Calculated properties

At the DFT-r2SCAN level, In₂ZnGe₃O₁₀ in Amm2 shows a magnetic moment of 0.00 μB/formula unit.

According to DFT-r2SCAN, NaCl-type PaP has a net magnetisation of 0.00 μB per formula unit.

At the DFT-r2SCAN level, W₄NaSi₈N₁₆ in P6̄m2 shows a magnetic moment of 0.00 μB/formula unit.

According to HSEsol, Nb₃Ti₂N₅ in P6̄m2 (remark: another spin order may be lower) has a magnetic moment per formula unit of 1.92 μB.